Computed values

NbP [I4₁md], isolated Ag solute atom
functional: r²SCAN
remark: it replaces Nb
enthalpy of solution at saturation: 2.38 eV
change in volume on solute incorporation: 4.5 Å³ per solute atom

PbO₂ [C2/m], electron transport
functional: HSE06 + spin-orbit coupling
Seebeck coefficient S at T = 600 K and doping concentration 1e+18 cm⁻³: -371 μV/K
Seebeck coefficient S at T = 600 K and doping concentration 1e+19 cm⁻³: -184 μV/K
Seebeck coefficient S at T = 600 K and doping concentration 1e+20 cm⁻³: -57 μV/K

Pa₂ZnAcN₅ [I4/mcm]
functional: r2SCAN + spin-orbit coupling
valence-band spin splitting: 0.00 meV
coefficient α of the SOC-induced valence-band spin splitting: 0.00 eV Å
spin-orbit-induced spin splitting in the conduction band: 0.00 meV
spin-splitting parameter α of the conduction band: 0.00 eV Å

V3W [Fm-3m]
functional: SOGGA
N(E) within ~0.2 eV of EF: 1.337 states/eV per atom
avg. Fermi velocity vF: 4.476 10⁵ m/s

ordered Sr₂.₅Ca₀.₅AlO₄F [Fmm2], Li-for-Sr substitution, site 8d at 0.17 0 0.34, in the growth that favours it most
functional: r2SCAN with HSE06 band edges
remark: further charges may be stable
formation energy at the VBM for charge state +3: 1.28 eV
formation energy at the VBM for charge state +1: 1.40 eV
formation energy at the VBM for charge state 0: 1.41 eV
formation energy at the VBM for charge state -1: 2.57 eV

Cu₂Pd₄B [C2/m]
functional: r²SCAN
color coordinate L*: 81
redness (a*): 1
b* value: 8
chroma (C*ab): 8

Co₃Fe [P2/m]
functional: r²SCAN
μ_Fe: 2.97 μ_B

SnAuHf [F-43m]
functional: HSE06
average volume per atom: 22 Å³/atom

Ta2Co2In [P4/mbm]
functional: r²SCAN
free-carrier plasma frequency: 2.29 eV
Fermi-surface rms average of vF: 3.32 ×10⁵ m/s
ρ·λ: 32.6 ×10⁻¹⁶ Ω m²
lowest free-carrier plasma energy: 1.67 eV
maximum Drude plasma frequency: 3.19 eV
ρλ along the most favorable axis: 17.3 ×10⁻¹⁶ Ω m²

ZnGeAsP [I2₁2₁2₁]
functional: r²SCAN
maximum phonon frequency: 373 cm⁻¹
maximum longitudinal phonon frequency at the Gamma point: 370 cm⁻¹
mean vibrational frequency: 210 cm⁻¹
ΘD from the first moment of the phonon DOS: 403 K
maximum phonon gap: 18 cm⁻¹
zero-point energy: 39.0 meV per atom

Ti10TaNb [C2/m], +3.6% biaxial strain in the (001) plane
functional: HSE12s
calculated E_gap: 0.0 eV

NiFeV₆ [Pm-3]
functional: r²SCAN
C11: 396 GPa
C12: 100 GPa
C44: 87.0 GPa

Ga₃Fe [P4₂/mnm], +0.75% uniaxial strain along [100]
functional: HLE17
calculated E_gap: 0.4 eV

ThSrK₂Te₄ [P2/m]
functional: r2SCAN+rVV10
DOS-weighted average of E − E_VBM over occupied Te 5s states: -9.72 eV
n(Te 5p) per atom summed over filled states: 4.9
DOS-weighted average of E − E_VBM over occupied Te 5p states: -1.29 eV

MoZrSi [Pnma], (100) surface plane, 3.5 Å film
functional: r²SCAN
mean NN distance: 2.554 Å
z_max − z_min of the slab's atomic positions: 2.442 Å
shortest nearest-neighbor distance: 2.512 Å

Al₆Ga₆NiLa₄ [Im-3m]
functional: a learned potential, Reuss's bound at 300 K, on a structure that the potential relaxed and DFT didn't
MLFF Reuss bound on the bulk modulus at room temperature: 72.5 GPa

wurtzite InP [P63mc], interstitial In, in the growth that favours it most
functional: r2SCAN+rVV10 with HSE06 band edges
energy of defect formation with the Fermi level at the gap centre: 2.24 eV

GaAl₂Au₃Se₆ [C2/m]
functional: HSE06
calculated E_gap: 1.4 eV

ZnCuIrLa [R3m]
functional: r²SCAN
n(Cu 3d) per atom summed over filled states: 9.7
occupied Cu 3d band center relative to the Fermi level: -3.18 eV
n(Zn 3d) per atom summed over filled states: 9.9
occupied Zn 3d band center relative to the Fermi level: -7.30 eV

AuCuRb₂Cl₂Br₄ [I4/mmm], Se-for-Br substitution, 1 in 12
functional: HSE06
ΔE_sub: 1.7 eV

Hf2Zn2In [P4/mbm]
functional: r²SCAN
5d-projected local density of states at the Fermi level per eV per hafnium atom: 0.84
3d-projected local density of states at the Fermi level per eV per zinc atom: 0.017
5s-projected local density of states at the Fermi level per eV per indium atom: 0.041
5p-projected local density of states at the Fermi level per eV per indium atom: 0.15

Nb₄TaGe₃ [I4/mcm], (101) surface plane
functional: r²SCAN
γ_surf: 1.9 J/m2

BaS₃ [P2₁2₁2], electron transport
functional: HSE06 + spin-orbit coupling
Seebeck coefficient S at T = 600 K and doping concentration 1e+18 cm⁻³: -527 μV/K
Seebeck coefficient S at T = 600 K and doping concentration 1e+19 cm⁻³: -331 μV/K
Seebeck coefficient S at T = 600 K and doping concentration 1e+20 cm⁻³: -152 μV/K
Seebeck coefficient S at T = 600 K and doping concentration 1e+21 cm⁻³: -58 μV/K

GeSiSe3 [C2/m], Al on Si's site
functional: r2SCAN+rVV10 with HSE06 band edges
remark: further charges may be stable
charge-state transition level (0/1−) referenced to the VBM: 0.14 eV
charge-state transition level (0/1−) under the CBM: 1.40 eV

MoZnO₄ [I4₁/a]
functional: vdW-DF3-opt2
calculated E_gap: 1.6 eV
experiment: MoZnO4 (wolframite, P2/c): band gap = 3.22 eV

trigonal TiTe₂ (0001)/cubic MgS (100)
functional: r2SCAN+rVV10
closest atomic contact across the interface: 3.55 Å
interfacial dipole shift: 0.0871 eV

hexagonal ZnO (0001)A with a hexagonal AlN (0001)B overlayer, lattice match 3
functional: r2SCAN+rVV10 with HSE06 band edges
remark: this method missed its lab check
conduction band offset Ec(AlN) − Ec(ZnO): 2.42 eV
experiment: the interface of AlN with ZnO: conduction band offset = 3.29 eV (in size, XPS)

K2HgHCl5 [Cmc21]
functional: r2SCAN+rVV10
n(Cl 3p) per atom summed over filled states: 5.6
DOS-weighted average of E − E_VBM over occupied Cl 3p states: -1.47 eV

spinel Cr₂CuSe₄
functional: HSE06
calculated E_gap: 0.0 eV
experiment: band gap = 0 eV (spinel, metallic, no gap)

Zn₂Ni₆Fe [P-62m]
functional: r²SCAN
3d-projected local density of states at the Fermi level per eV per iron atom: 0.31
3d-projected local density of states at the Fermi level per eV per nickel atom: 0.75
3d-projected local density of states at the Fermi level per eV per zinc atom: 0.012

chalcopyrite InCuTe₂
functional: r²SCAN
lowest q = 0 optical phonon frequency ν_opt (minus sign if imaginary): 51.29 cm⁻¹
mean κ_lat (T = 300 K): 7.797 W/mK
κph(300 K) perpendicular to the c axis: 7.790 W/mK
lattice contribution to the c-axis thermal conductivity at room temperature: 7.811 W/mK
directionally averaged lattice thermal conductivity at room temperature without isotope scattering: 7.893 W/mK
experiment: thermal conductivity = 4.9 W/(m K) (chalcopyrite, 300 K)

C₄H₅BK₂O₇ [P2₁2₁2₁]
functional: HSE06
calculated minimum direct band gap: 5.33 eV
calculated electronic band gap Eg with SOC included: 5.33 eV